Calculated properties

Compound & Space group & Theory & Result \\
\hline
V2Rh9Cu & P4/mmm & r2SCAN & unit cell volume 160.8 Å³; number of atoms in the cell 12 \\
NiPd$_2$Sn & P4/mmm, #123 & r2SCAN & unit cell volume 59.78 Å³; number of atoms in the cell 4 \\
Hf3CuC2 & P63/mmc & r2SCAN & unit cell volume 173.0 Å³; number of atoms in the cell 12 \\
Ga$_4$H$_4$Na$_3$Rb & Pm, #6 & PBEsol & unit cell volume (12 atoms) 234.3 Å³ \\
MgPb$_2$SnTe$_4$ & C2/m, #12 & PBEsol & unit cell volume (Z = 2) 495.3 Å³ \\
Ba2Ag & I4/mmm & MACE-MPA-0 (machine-learned potential) & unit cell volume 270.7 Å³; number of atoms in the cell 6 \\
MgHgTe2 & Pmn21 & LDA & unit cell volume 240.3 Å³; number of formula units Z 2 \\
ScIn2GaN4 & R-3m & PET-OMat-S (machine-learned potential) & unit cell volume (hexagonal axes) 284.7 Å³; number of formula units Z 3 \\
CoPdPt & I4mm, #107 & PBE & unit cell volume (Z = 2) 84.55 Å³; volume per atom 14.09 Å³ \\
CaGa$_4$Pd$_8$ & I4/mmm, #139 & r2SCAN & unit cell volume (26 atoms) 410.0 Å³; volume per atom 15.77 Å³ \\
GeSSe & P3m1, #156 & r2SCAN+D3(BJ)-ATM & unit cell volume 64.53 Å³; number of formula units Z 1; volume per atom 21.51 Å³ \\
GeNa$_2$Te$_4$Zn & I-4, #82 & HSE06 & unit cell volume (Z = 2) 545.4 Å³ \\
CaPb$_2$Te$_3$ & C2/m, #12 & HSE06 & unit cell volume 818.4 Å³; number of atoms in the cell 24 \\
C$_2$FeLiO$_6$ & R32, #155 & PBE & unit cell volume (hexagonal axes) 301.9 Å³; number of atoms in the cell 30 \\
Ca2IrNi3P4 & P-4m2 & PET-OMat-S (machine-learned potential) & unit cell volume (10 atoms) 149.5 Å³ \\
Hf3Ta3Al6C10 & P-3m1 & PBEsol & unit cell volume (Z = 1) 251.2 Å³ \\
R-Nb$_2$O$_5$ & C2/m, #12 & MACE-MPA-0+D3(BJ) (machine-learned potential) & unit cell volume 202.9 Å³; number of atoms in the cell 14 \\
MgZnHg2SeTe3 & Pmm2 & PET-OMat-S (machine-learned potential) & unit cell volume (8 atoms) 260.4 Å³ \\
GeNa$_2$O$_6$U & P4$_2$/m, #84 & HSE06 & unit cell volume 282.2 Å³; number of atoms in the cell 20 \\
NbV2S6 & Cm & r2SCAN+D3(BJ) & unit cell volume (18 atoms) 328.0 Å³ \\
Ba$_4$O$_8$RuTi & Cmmm, #65 & r2SCAN & unit cell volume 431.7 Å³; number of formula units Z 2 \\
SeSi & C2/m, #12 & r2SCAN+rVV10 & unit cell volume (Z = 4) 209.7 Å³ \\
Ce3NpO8 & R-3m & PBEsol & unit cell volume (hexagonal axes, 36 atoms) 468.0 Å³ \\
Ga4As3N & Pm-3m & LDA & unit cell volume 131.0 Å³; number of formula units Z 1 \\
LaPt$_5$ & P6/mmm, #191 & r2SCAN-L & unit cell volume 114.3 Å³; number of formula units Z 1; volume per atom 19.05 Å³ \\
Tl2Hg3Se4 & C2/c & r2SCAN & unit cell volume 1053 Å³; number of atoms in the cell 36; volume per atom 29.26 Å³ \\
S$_4$Se$_4$Sn$_3$W & R3m, #160 & PBEsol & unit cell volume (hexagonal axes, Z = 3) 876.2 Å³; volume per atom 24.34 Å³ \\
CNV$_6$ & P-1, #2 & PBEsol & unit cell volume 90.16 Å³; number of atoms in the cell 8 \\
Ag$_2$HfSe$_5$Sr$_2$ & C2/m, #12 & PBEsol & unit cell volume 485.1 Å³; number of formula units Z 2 \\
Ni$_5$PdPt$_6$ & Immm, #71 & EAM (force field) & unit cell volume (Z = 2) 312.7 Å³; volume per atom 13.03 Å³ \\
FeGe$_2$ & I4/mcm, #140 & PBEsol & unit cell volume 164.6 Å³; number of formula units Z 4; volume per atom 13.72 Å³ \\
monazite-type AmO$_4$P & - & r2SCAN & unit cell volume (24 atoms) 293.0 Å³ \\